Simulation summary

MACE-MPA-0+D3(BJ) (machine-learned potential) run on AlIn3P2AsSb (P1, triclinic), -1% uniaxial strain along [010] finished: softest optical mode frequency at q = 0 (negative if unstable) = 59.30 cm-1
r²SCAN+rVV10 run on CaMgSnAs2 (Cmc21) finished: occupied As 4p band center relative to the valence band maximum = -2.23 eV
HSE06 hybrid DFT run on monoclinic HfO2 (P21/c), In on Hf's site next to La on Hf's site (remark: the host may rearrange around In_Hf–La_Hf(+1); a lower state of In_Hf–La_Hf(+1) may be missing) finished: magnetic moment (q = +1) = 1 μB
HSE06 hybrid DFT run on monoclinic ZrO2 (P2_1/c, monoclinic), carbon–gallium complex (C(O)–Ga(Zr)) (remark: the host may rearrange around C_O–Ga_Zr(+5); C_O–Ga_Zr(+5) may not be converged; shallow levels aren't counted) finished: max. stable charge state = 5 e
r2SCAN meta-GGA run on PaTeClO6 (Imma, orthorhombic) finished: Pa 6d electron count per atom (filled states) = 1.5, occupied Pa 6d band center relative to the valence band maximum = -3.54 eV, Pa 5f electron count per atom (filled states) = 1.5, occupied Pa 5f band center relative to the valence band maximum = -2.23 eV, Te 5s electron count per atom (filled states) = 0.7, occupied Te 5s band center relative to the valence band maximum = -9.98 eV
r²SCAN+rVV10 with HSE06 band edges run on SiSe2 (I-42d), Se on Si's site, in the growth that favours it most finished: defect formation energy E^f for a mid-gap Fermi level = 1.57 eV
r²SCAN+rVV10 run on CuGa(Te0.75Se0.25)2 (I-42d, tetragonal), random-alloy phase finished: formation energy from the elements = -0.4 eV per atom
r²SCAN with the coupling to phonons run on La2Y2Rh3 (I2_13, cubic) finished: linear specific heat coefficient at the r2SCAN level = 15.19 mJ/(mol K²)
r²SCAN+rVV10 run on Zn3In2Se6 (R3), at 300 K finished: phonon thermal conductivity = 4.3 W/m·K, isotopically pure lattice thermal conductivity = 4.3 W/m·K, lattice contribution to the thermal conductivity with 100 nm grains = 2.2 W/m·K, lattice heat diffusivity = 2.7 mm²/s, CV = 1.57 MJ/(m³ K), anharmonic phonon line width in % of frequency (heat-capacity-weighted average) = 1.4
r2SCAN meta-GGA run on Zr4TiS5 (C2/m, monoclinic) finished: D(E) averaged from about 0.2 eV below to about 0.2 eV above EF = 0.538 states/eV per atom
r2SCAN meta-GGA run on Y4O4S3 (Amm2, orthorhombic), at 300 K finished: a-axis lattice thermal conductivity of a single 100 nm grain = 5.5 W/m·K, intragrain lattice thermal conductivity along b for a grain size of 100 nm = 7.2 W/m·K, phonon thermal conductivity in the c direction inside one 100 nm grain = 2.2 W/m·K
r²SCAN + SOC run on Cu2Ga2SeS3 (C2), holes (remark: The undoped crystal's own electrons and holes change the coefficient by 10 μV/K or more up to 10¹⁸ per cm³ at 900 K, and the second set's often at heavier doping and lower temperature too. Those values hang on the gap, and on giving electrons and holes the same relaxation time. r2SCAN usually makes a gap too narrow. HSE06 gives these bands a gap of 1.93 eV) finished: Seebeck coefficient (1e+18 cm⁻³ doping, 300 K) = 497 μV K⁻¹, Seebeck coefficient (1e+19 cm⁻³ doping, 300 K) = 306 μV K⁻¹, Seebeck coefficient (1e+20 cm⁻³ doping, 300 K) = 155 μV K⁻¹, Seebeck coefficient (1e+21 cm⁻³ doping, 300 K) = 75 μV K⁻¹